Calculated properties

Crystal, Space group, Method, Energy relative to fcc [meV/atom]
Al, "Im-3m, No. 229", PET-OMat-S (machine-learned potential), 109.6